DFT results

Calculations on orthorhombic In5P3S3 (space group Pmm2, No. 25) with r²SCAN+rVV10 yield a B/G of 2.43, a longitudinal speed of sound of 3.88 km/s, a shear wave velocity of 2.00 km/s, an average sound velocity of 2.24 km/s, a ΘD of 224 K and a minimum lattice thermal conductivity of 0.50 W/(m K).
With r²SCAN+rVV10, we obtain for monoclinic F7H8N2Pa (space group P2_1/c, No. 14) a B/G of 2.76, a longitudinal speed of sound of 3.80 km/s, a shear wave velocity of 1.88 km/s, an average sound velocity of 2.11 km/s, a ΘD of 302 K and a minimum lattice thermal conductivity of 0.97 W/(m K).
With r²SCAN, we obtain for Y6ON5 (space group C2/m) (remark: metallic, and in good metals electrons carry most of the heat) a B/G of 1.36, a longitudinal speed of sound of 7.52 km/s, a shear wave velocity of 4.58 km/s, an average sound velocity of 5.06 km/s, a ΘD of 618 K and a minimum lattice thermal conductivity of 1.6 W/(m K).
With r²SCAN, we obtain for monoclinic Ba3Ga3Rh (space group C2/m, No. 12) (remark: metallic, and in good metals electrons carry most of the heat) a B/G of 2.28, a longitudinal speed of sound of 2.73 km/s, a shear wave velocity of 1.44 km/s, an average sound velocity of 1.61 km/s, a ΘD of 153 K and a minimum lattice thermal conductivity of 0.32 W/(m K).
Calculations on NbMnAs (space group P-62m) with r²SCAN (remark: metallic, and in good metals electrons carry most of the heat) yield a B/G of 1.86, a longitudinal speed of sound of 5.62 km/s, a shear wave velocity of 3.14 km/s, an average sound velocity of 3.50 km/s, a ΘD of 421 K and a minimum lattice thermal conductivity of 1.1 W/(m K).
With r²SCAN, we obtain for trigonal Ba3MgO9Ru2 (space group P-3m1, No. 164) a B/G of 1.66, a longitudinal speed of sound of 6.27 km/s, a shear wave velocity of 3.63 km/s, an average sound velocity of 4.02 km/s, a ΘD of 509 K and a minimum lattice thermal conductivity of 1.4 W/(m K).
With r²SCAN, we obtain for monoclinic Ag2La8Zn (space group C2/m, No. 12) (remark: metallic, and in good metals electrons carry most of the heat) a B/G of 2.35, a longitudinal speed of sound of 2.73 km/s, a shear wave velocity of 1.42 km/s, an average sound velocity of 1.59 km/s, a ΘD of 150 K and a minimum lattice thermal conductivity of 0.31 W/(m K).
Calculations on orthorhombic Br4Cs2Mn (space group Pnma, No. 62) with r²SCAN+U+rVV10 yield a B/G of 2.42, a longitudinal speed of sound of 2.27 km/s, a shear wave velocity of 1.17 km/s, an average sound velocity of 1.31 km/s, a ΘD of 116 K and a minimum lattice thermal conductivity of 0.23 W/(m K).
Calculations on SmNi2Ge2 (space group I4/mmm) with r²SCAN (remark: metallic, and in good metals electrons carry most of the heat) yield a B/G of 2.28, a longitudinal speed of sound of 4.88 km/s, a shear wave velocity of 2.57 km/s, an average sound velocity of 2.87 km/s, a ΘD of 337 K and a minimum lattice thermal conductivity of 0.87 W/(m K).
With r²SCAN+rVV10, we obtain for monoclinic AgInSe3Zn (space group Cm, No. 8) a B/G of 3.41, a longitudinal speed of sound of 3.78 km/s, a shear wave velocity of 1.74 km/s, an average sound velocity of 1.96 km/s, a ΘD of 197 K and a minimum lattice thermal conductivity of 0.46 W/(m K).
With r²SCAN+U, we obtain for rhombohedral Mg2MoO6Ta (space group R3, No. 146) a B/G of 1.95, a longitudinal speed of sound of 7.00 km/s, a shear wave velocity of 3.86 km/s, an average sound velocity of 4.30 km/s, a ΘD of 574 K and a minimum lattice thermal conductivity of 1.6 W/(m K).
With r²SCAN, we obtain for triclinic KH2C10O8S4 (space group P-1, No. 2) (remark: metallic, and in good metals electrons carry most of the heat) a B/G of 2.22, a longitudinal speed of sound of 3.48 km/s, a shear wave velocity of 1.84 km/s, an average sound velocity of 2.06 km/s, a ΘD of 256 K and a minimum lattice thermal conductivity of 0.69 W/(m K).
Calculations on La2Rh (space group R-3m) with r²SCAN (remark: metallic, and in good metals electrons carry most of the heat) yield a B/G of 2.00, a longitudinal speed of sound of 2.59 km/s, a shear wave velocity of 1.42 km/s, an average sound velocity of 1.58 km/s, a ΘD of 148 K and a minimum lattice thermal conductivity of 0.30 W/(m K).
Calculations on antiperovskite Ca3GeN with r²SCAN (remark: metallic, and in good metals electrons carry most of the heat) yield a B/G of 1.42, a longitudinal speed of sound of 6.13 km/s, a shear wave velocity of 3.69 km/s, an average sound velocity of 4.08 km/s, a ΘD of 434 K and a minimum lattice thermal conductivity of 0.96 W/(m K).
Calculations on Ta2VW5 (space group I4/mmm) with r²SCAN (remark: metallic, and in good metals electrons carry most of the heat) yield a B/G of 2.69, a longitudinal speed of sound of 4.87 km/s, a shear wave velocity of 2.43 km/s, an average sound velocity of 2.72 km/s, a ΘD of 322 K and a minimum lattice thermal conductivity of 0.85 W/(m K).
With r²SCAN, we obtain for Ca3P2F (space group C2/c) a B/G of 1.82, a longitudinal speed of sound of 5.61 km/s, a shear wave velocity of 3.16 km/s, an average sound velocity of 3.51 km/s, a ΘD of 372 K and a minimum lattice thermal conductivity of 0.84 W/(m K).
With r²SCAN, we obtain for orthorhombic CrIn5Rh6 (space group Cmmm, No. 65) (remark: metallic, and in good metals electrons carry most of the heat) a B/G of 2.45, a longitudinal speed of sound of 4.98 km/s, a shear wave velocity of 2.56 km/s, an average sound velocity of 2.87 km/s, a ΘD of 338 K and a minimum lattice thermal conductivity of 0.88 W/(m K).
With r²SCAN, we obtain for cubic CoInNiTi (space group F-43m, No. 216) (remark: metallic, and in good metals electrons carry most of the heat) a B/G of 1.92, a longitudinal speed of sound of 5.68 km/s, a shear wave velocity of 3.15 km/s, an average sound velocity of 3.51 km/s, a ΘD of 432 K and a minimum lattice thermal conductivity of 1.1 W/(m K).
Calculations on LaMg2Zn2Sn2 (space group R-3m) with r²SCAN (remark: metallic, and in good metals electrons carry most of the heat) yield a B/G of 1.89, a longitudinal speed of sound of 4.07 km/s, a shear wave velocity of 2.27 km/s, an average sound velocity of 2.53 km/s, a ΘD of 265 K and a minimum lattice thermal conductivity of 0.59 W/(m K).
With r²SCAN+U, we obtain for MgCr2O6 (space group Amm2) a B/G of 3.13, a longitudinal speed of sound of 5.80 km/s, a shear wave velocity of 2.75 km/s, an average sound velocity of 3.09 km/s, a ΘD of 377 K and a minimum lattice thermal conductivity of 1.1 W/(m K).
With r²SCAN, we obtain for Mg2Au3Sn (space group P4/mmm) (remark: metallic, and in good metals electrons carry most of the heat) a B/G of 4.52, a longitudinal speed of sound of 3.23 km/s, a shear wave velocity of 1.33 km/s, an average sound velocity of 1.51 km/s, a ΘD of 169 K and a minimum lattice thermal conductivity of 0.46 W/(m K).
With r²SCAN+U, we obtain for cubic Ba4Bi3FeO12 (space group Im-3m, No. 229) (remark: metallic, and in good metals electrons carry most of the heat) a B/G of 1.77, a longitudinal speed of sound of 5.43 km/s, a shear wave velocity of 3.08 km/s, an average sound velocity of 3.43 km/s, a ΘD of 410 K and a minimum lattice thermal conductivity of 1.0 W/(m K).
With r²SCAN+U, we obtain for triclinic Mg2Mn3O7 (space group P-1, No. 2) a B/G of 3.69, a longitudinal speed of sound of 6.75 km/s, a shear wave velocity of 3.01 km/s, an average sound velocity of 3.40 km/s, a ΘD of 460 K and a minimum lattice thermal conductivity of 1.5 W/(m K).
With r²SCAN+rVV10, we obtain for triclinic Br8CsH2Os (space group P-1, No. 2) a B/G of 1.68, a longitudinal speed of sound of 2.15 km/s, a shear wave velocity of 1.24 km/s, an average sound velocity of 1.38 km/s, a ΘD of 135 K and a minimum lattice thermal conductivity of 0.28 W/(m K).